triclinic ordered Mg0.5Cd0.5Se0.25S0.75 (P1) / DFT-r2SCAN / avg. distance from S to its 4 NNs: 2.528 Å